DFT results

Q: What does r2SCAN give for Na5Bi(P2O7)2 in P-1?
A: The principal EFG component V_zz at the Bi site is -20.0 ×10²¹ V/m², the EFG asymmetry parameter η at the Bi site is 0.40, the Bi quadrupolar coupling constant C_Q (absolute value) is 204 MHz and the highest NQR transition frequency for Bi is 33.5 MHz.

Q: What does r2SCAN+rVV10 give for SnZn₃Sb₃ in R3̄, no. 148?
A: The principal EFG component V_zz at the Sb site is 4.91 ×10²¹ V/m², the EFG asymmetry parameter η at the Sb site is 0.73, the Sb quadrupolar coupling constant C_Q (absolute value) is 64.4 MHz and the highest NQR transition frequency for Sb is 17.8 MHz.

Task: estimate the r2SCAN+rVV10 result for AlPr₃N in Pm3̄m, no. 221.
Answer: principal EFG component V_zz at the Al site 0.00 ×10²¹ V/m² and principal EFG component V_zz at the N site 0.00 ×10²¹ V/m²

Task: estimate the r2SCAN+U result for Cr₂MnSbO₈ in Cmmm, no. 65.
Answer: principal EFG component V_zz at the Mn site -1.31 ×10²¹ V/m², EFG asymmetry parameter η at the Mn site 0.71, Mn quadrupolar coupling constant C_Q (absolute value) 10.4 MHz, highest NQR transition frequency for Mn 2.90 MHz, principal EFG component V_zz at the Cr site -3.69 ×10²¹ V/m² and EFG asymmetry parameter η at the Cr site 0.73

Task: estimate the r2SCAN result for Sc₅TeSe₅ in C2/m, no. 12.
Answer: principal EFG component V_zz at the Te site 2.83 ×10²¹ V/m² and EFG asymmetry parameter η at the Te site 0.84

Q: What does r2SCAN give for SrZrPt2 in P4/mmm?
A: The principal EFG component V_zz at the Sr site is -8.51 ×10²¹ V/m², the EFG asymmetry parameter η at the Sr site is 0.00, the Sr quadrupolar coupling constant C_Q (absolute value) is 62.8 MHz, the highest NQR transition frequency for Sr is 10.5 MHz, the principal EFG component V_zz at the Zr site is 6.15 ×10²¹ V/m² and the EFG asymmetry parameter η at the Zr site is 0.00.

Q: What does r2SCAN+rVV10 give for Bi₂Mg₂Ba in P3̄m1, no. 164?
A: The principal EFG component V_zz at the Ba site is -1.88 ×10²¹ V/m², the EFG asymmetry parameter η at the Ba site is 0.00, the Ba quadrupolar coupling constant C_Q (absolute value) is 10.7 MHz, the highest NQR transition frequency for Ba is 5.37 MHz, the principal EFG component V_zz at the Mg site is -0.119 ×10²¹ V/m² and the EFG asymmetry parameter η at the Mg site is 0.00.

Task: estimate the r2SCAN+rVV10 result for YIn2GaBr6 in R3.
Answer: principal EFG component V_zz at the Y site 0.87 ×10²¹ V/m², EFG asymmetry parameter η at the Y site 0.00, principal EFG component V_zz at the Ga site 1.48 ×10²¹ V/m², EFG asymmetry parameter η at the Ga site 0.00, Ga quadrupolar coupling constant C_Q (absolute value) 6.10 MHz and highest NQR transition frequency for Ga 3.05 MHz

Q: What does r2SCAN give for Ni₃HfSc₂ in Cmmm, no. 65?
A: The principal EFG component V_zz at the Sc site is 0.49 ×10²¹ V/m², the EFG asymmetry parameter η at the Sc site is 0.70, the Sc quadrupolar coupling constant C_Q (absolute value) is 2.60 MHz, the highest NQR transition frequency for Sc is 0.528 MHz, the principal EFG component V_zz at the Hf site is -4.07 ×10²¹ V/m² and the EFG asymmetry parameter η at the Hf site is 0.96.

Q: What does r2SCAN give for Sr2LaPd9 in P63/mmc?
A: The principal EFG component V_zz at the Sr site is 0.57 ×10²¹ V/m², the EFG asymmetry parameter η at the Sr site is 0.00, the Sr quadrupolar coupling constant C_Q (absolute value) is 4.21 MHz, the highest NQR transition frequency for Sr is 0.701 MHz, the principal EFG component V_zz at the La site is 12.9 ×10²¹ V/m² and the EFG asymmetry parameter η at the La site is 0.00.

Task: estimate the r2SCAN result for In₄Pd₅Sr₂ in Fmmm, no. 69.
Answer: principal EFG component V_zz at the Sr site 2.97 ×10²¹ V/m², EFG asymmetry parameter η at the Sr site 0.89, Sr quadrupolar coupling constant C_Q (absolute value) 21.9 MHz, highest NQR transition frequency for Sr 3.40 MHz, principal EFG component V_zz at the In site -14.0 ×10²¹ V/m² and EFG asymmetry parameter η at the In site 0.43

Task: estimate the r2SCAN result for RuDyB₂ in Pnma, no. 62.
Answer: principal EFG component V_zz at the Ru site 6.45 ×10²¹ V/m², EFG asymmetry parameter η at the Ru site 0.78, Ru quadrupolar coupling constant C_Q (absolute value) 71.7 MHz, highest NQR transition frequency for Ru 19.6 MHz, principal EFG component V_zz at the B site 0.28 ×10²¹ V/m² and EFG asymmetry parameter η at the B site 0.86

Task: estimate the r2SCAN result for Mn₅SrAs₃ in Cmcm, no. 63.
Answer: principal EFG component V_zz at the Sr site -2.19 ×10²¹ V/m², EFG asymmetry parameter η at the Sr site 0.80, Sr quadrupolar coupling constant C_Q (absolute value) 16.1 MHz and highest NQR transition frequency for Sr 2.55 MHz

Q: What does r2SCAN give for PbSnP₂O₈ in P2₁/c, no. 14?
A: The principal EFG component V_zz at the Pb site is -25.6 ×10²¹ V/m², the EFG asymmetry parameter η at the Pb site is 0.85, the principal EFG component V_zz at the Sn site is -2.13 ×10²¹ V/m² and the EFG asymmetry parameter η at the Sn site is 0.55.

Q: What does r2SCAN give for Ag4Bi3InS8 in R-3m?
A: The principal EFG component V_zz at the Bi site is 3.83 ×10²¹ V/m², the EFG asymmetry parameter η at the Bi site is 0.16, the Bi quadrupolar coupling constant C_Q (absolute value) is 39.1 MHz, the highest NQR transition frequency for Bi is 6.50 MHz, the principal EFG component V_zz at the In site is 0.79 ×10²¹ V/m² and the EFG asymmetry parameter η at the In site is 0.37.

Q: What does r2SCAN+rVV10 give for In₃CuSe₅ in P1, no. 1?
A: The principal EFG component V_zz at the Cu site is 2.96 ×10²¹ V/m², the EFG asymmetry parameter η at the Cu site is 0.33, the Cu quadrupolar coupling constant C_Q (absolute value) is 15.7 MHz and the highest NQR transition frequency for Cu is 8.01 MHz.

Task: estimate the r2SCAN result for Ga₃Au₄ScCa₂ in P4̄m2, no. 115.
Answer: principal EFG component V_zz at the Ca site 0.84 ×10²¹ V/m², EFG asymmetry parameter η at the Ca site 0.86, Ca quadrupolar coupling constant C_Q (absolute value) 0.833 MHz, highest NQR transition frequency for Ca 0.164 MHz, principal EFG component V_zz at the Sc site 1.89 ×10²¹ V/m² and EFG asymmetry parameter η at the Sc site 0.00

Q: What does r2SCAN+U give for CrLa₂O₅ in Pnma, no. 62?
A: The principal EFG component V_zz at the Cr site is 7.37 ×10²¹ V/m², the EFG asymmetry parameter η at the Cr site is 0.58, the Cr quadrupolar coupling constant C_Q (absolute value) is 26.7 MHz and the highest NQR transition frequency for Cr is 14.1 MHz.

Task: estimate the r2SCAN+rVV10 result for Y₇C₂NI₁₂ in P1̄, no. 2.
Answer: principal EFG component V_zz at the N site 1.04 ×10²¹ V/m², EFG asymmetry parameter η at the N site 0.14, N quadrupolar coupling constant C_Q (absolute value) 0.512 MHz and highest NQR transition frequency for N 0.402 MHz

Task: estimate the r2SCAN result for Rh₄Mg₁₂Ca₃ in P6₃/mmc, no. 194.
Answer: principal EFG component V_zz at the Ca site 2.22 ×10²¹ V/m², EFG asymmetry parameter η at the Ca site 0.08, Ca quadrupolar coupling constant C_Q (absolute value) 2.19 MHz and highest NQR transition frequency for Ca 0.468 MHz

Task: estimate the r2SCAN result for LiNaK₂O₂ in Ibam, no. 72.
Answer: principal EFG component V_zz at the O site 1.18 ×10²¹ V/m², EFG asymmetry parameter η at the O site 0.50, O quadrupolar coupling constant C_Q (absolute value) 0.729 MHz and highest NQR transition frequency for O 0.209 MHz

Task: estimate the r2SCAN+rVV10 result for CaTlBrCl₂ in Cmcm, no. 63.
Answer: principal EFG component V_zz at the Br site -7.44 ×10²¹ V/m², EFG asymmetry parameter η at the Br site 0.11, Br quadrupolar coupling constant C_Q (absolute value) 55.5 MHz, highest NQR transition frequency for Br 27.8 MHz, principal EFG component V_zz at the Cl site -2.67 ×10²¹ V/m² and EFG asymmetry parameter η at the Cl site 0.36

Task: estimate the r2SCAN+U result for Mg₃₀CuSrO₃₂ in P4/mmm, no. 123.
Answer: principal EFG component V_zz at the Sr site 4.85 ×10²¹ V/m², EFG asymmetry parameter η at the Sr site 0.00, Sr quadrupolar coupling constant C_Q (absolute value) 35.8 MHz, highest NQR transition frequency for Sr 5.97 MHz, principal EFG component V_zz at the Cu site 18.2 ×10²¹ V/m² and EFG asymmetry parameter η at the Cu site 0.00

Task: estimate the r2SCAN+rVV10 result for SnZnTlCl₅ in C2/c, no. 15.
Answer: principal EFG component V_zz at the Tl site 12.5 ×10²¹ V/m², EFG asymmetry parameter η at the Tl site 0.43, principal EFG component V_zz at the Zn site -1.41 ×10²¹ V/m², EFG asymmetry parameter η at the Zn site 0.65, Zn quadrupolar coupling constant C_Q (absolute value) 4.16 MHz and highest NQR transition frequency for Zn 1.17 MHz

Q: What does r2SCAN give for Al₄Sr₃Si₂ in C2/m, no. 12?
A: The principal EFG component V_zz at the Si site is -0.39 ×10²¹ V/m² and the EFG asymmetry parameter η at the Si site is 0.00.

Q: What does r2SCAN+rVV10 give for Al₂Mg₂Se₄S in P3̄m1, no. 164?
A: The principal EFG component V_zz at the Mg site is 0.038 ×10²¹ V/m², the EFG asymmetry parameter η at the Mg site is 0.00, the Mg quadrupolar coupling constant C_Q (absolute value) is 0.182 MHz, the highest NQR transition frequency for Mg is 0.055 MHz, the principal EFG component V_zz at the Al site is -2.32 ×10²¹ V/m² and the EFG asymmetry parameter η at the Al site is 0.00.

Task: estimate the r2SCAN result for In₂SrBa₂ in P4/mbm, no. 127.
Answer: principal EFG component V_zz at the Ba site 9.61 ×10²¹ V/m², EFG asymmetry parameter η at the Ba site 0.12, Ba quadrupolar coupling constant C_Q (absolute value) 54.9 MHz, highest NQR transition frequency for Ba 27.5 MHz, principal EFG component V_zz at the Sr site 4.22 ×10²¹ V/m² and EFG asymmetry parameter η at the Sr site 0.18

Task: estimate the r2SCAN result for AlPtTa₆ in Pm3̄, no. 200.
Answer: principal EFG component V_zz at the Ta site -9.93 ×10²¹ V/m², EFG asymmetry parameter η at the Ta site 0.82, Ta quadrupolar coupling constant C_Q (absolute value) 761 MHz, highest NQR transition frequency for Ta 151 MHz, principal EFG component V_zz at the Pt site 0.00 ×10²¹ V/m² and principal EFG component V_zz at the Al site 0.00 ×10²¹ V/m²

Task: estimate the r2SCAN result for Bi₂O₅P in C2/c, no. 15.
Answer: principal EFG component V_zz at the P site -1.39 ×10²¹ V/m² and EFG asymmetry parameter η at the P site 0.56

Q: What does r2SCAN+rVV10 give for La₄As₃ in I4̄3d, no. 220?
A: The principal EFG component V_zz at the La site is -6.56 ×10²¹ V/m², the EFG asymmetry parameter η at the La site is 0.00, the La quadrupolar coupling constant C_Q (absolute value) is 32.7 MHz, the highest NQR transition frequency for La is 7.00 MHz, the principal EFG component V_zz at the As site is 4.85 ×10²¹ V/m² and the EFG asymmetry parameter η at the As site is 0.00.

Task: estimate the r2SCAN result for double perovskite TiCa₂SiO₆.
Answer: principal EFG component V_zz at the Ca site 0.00 ×10²¹ V/m², principal EFG component V_zz at the Ti site 0.00 ×10²¹ V/m², principal EFG component V_zz at the Si site 0.00 ×10²¹ V/m², principal EFG component V_zz at the O site 4.97 ×10²¹ V/m², EFG asymmetry parameter η at the O site 0.00 and O quadrupolar coupling constant C_Q (absolute value) 3.08 MHz

Q: What does r2SCAN+U give for CuFeAtO6 in P42nm?
A: The principal EFG component V_zz at the At site is -7.77 ×10²¹ V/m² and the EFG asymmetry parameter η at the At site is 0.91.